DFT results

When La10In3Sb3 [P-62m] is calculated with r²SCAN, the electron occupation of the 5p subshell per indium atom is 2.3, the occupied In 5p band centre relative to E_F is -0.89 eV, the electron occupation of the 5s subshell per antimony atom is 1.5, the occupied Sb 5s band centre relative to E_F is -9.21 eV, the electron occupation of the 5p subshell per antimony atom is 3.6 and the occupied Sb 5p band centre relative to E_F is -2.55 eV.

We ran r2SCAN+rVV10 on RbYSnCl6 [P312] and found that its electron occupation of the 3p subshell per chlorine atom is 5.5 and its Cl 3p-band center vs. VBM (occupied states) is -2.41 eV.

When Tm3Pd4Ge4 [Immm] is calculated with r²SCAN, the electron occupation of the 4p subshell per germanium atom is 3.0 and the occupied Ge 4p band centre relative to E_F is -3.17 eV.

When K2CdP2O7 [C2/c] is calculated with r²SCAN, the electron occupation of the 2p subshell per oxygen atom is 5.1 and the O 2p-band center vs. VBM (occupied states) is -2.58 eV.

When Fe4O(PO4)2 [P2_1/c] is calculated with r2SCAN+U, the electron occupation of the 3d subshell per iron atom is 6.2, the Fe 3d-band center vs. VBM (occupied states) is -3.55 eV, the electron occupation of the 3p subshell per phosphorus atom is 1.0, the P 3p-band center vs. VBM (occupied states) is -7.19 eV, the electron occupation of the 2p subshell per oxygen atom is 5.1 and the O 2p-band center vs. VBM (occupied states) is -4.90 eV.

We ran r²SCAN on La2ScAg [P4mm] and found that its electron occupation of the 5d subshell per lanthanum atom is 2.4, its occupied La 5d band centre relative to E_F is -1.03 eV, its electron occupation of the 4f subshell per lanthanum atom is 0.1, its occupied La 4f band centre relative to E_F is -0.68 eV, its electron occupation of the 3d subshell per scandium atom is 1.7 and its occupied Sc 3d band centre relative to E_F is -1.08 eV.

When Y3MgPd3 [Cmcm] is calculated with r²SCAN, the electron occupation of the 4d subshell per yttrium atom is 2.0, the occupied Y 4d band centre relative to E_F is -2.23 eV, the electron occupation of the 4d subshell per palladium atom is 9.3 and the occupied Pd 4d band centre relative to E_F is -3.57 eV.

When La2Ir4InSb3 [P-4m2] is calculated with r²SCAN, the electron occupation of the 5s subshell per indium atom is 1.1, the occupied In 5s band centre relative to E_F is -6.32 eV, the electron occupation of the 5p subshell per indium atom is 2.1, the occupied In 5p band centre relative to E_F is -3.61 eV, the electron occupation of the 5s subshell per antimony atom is 1.5 and the occupied Sb 5s band centre relative to E_F is -10.65 eV.

We ran r²SCAN on IrCuCdH6 [C2] and found that its electron occupation of the 1s subshell per hydrogen atom is 1.2 and its H 1s-band center vs. VBM (occupied states) is -5.04 eV.

When BaYAuTe3 [P2_1/m] is calculated with r2SCAN+rVV10, the electron occupation of the 5p subshell per barium atom is 6.0, the Ba 5p-band center vs. VBM (occupied states) is -13.71 eV, the electron occupation of the 4d subshell per yttrium atom is 1.9, the electron occupation of the 5d subshell per gold atom is 9.8, the Au 5d-band center vs. VBM (occupied states) is -4.11 eV and the electron occupation of the 5s subshell per tellurium atom is 1.8.

We ran r²SCAN on Ba5PtAg [P2_1/m] and found that its electron occupation of the 5p subshell per barium atom is 6.0, its occupied Ba 5p band centre relative to E_F is -14.51 eV, its electron occupation of the 5d subshell per platinum atom is 9.5, its occupied Pt 5d band centre relative to E_F is -3.02 eV, its electron occupation of the 4d subshell per silver atom is 9.9 and its occupied Ag 4d band centre relative to E_F is -4.81 eV.

When Mg5Pd2Ga5 [C2/m] is calculated with r²SCAN, the electron occupation of the 4d subshell per palladium atom is 9.4, the occupied Pd 4d band centre relative to E_F is -3.85 eV, the electron occupation of the 4s subshell per gallium atom is 1.4, the occupied Ga 4s band centre relative to E_F is -6.51 eV, the electron occupation of the 4p subshell per gallium atom is 2.8 and the occupied Ga 4p band centre relative to E_F is -3.12 eV.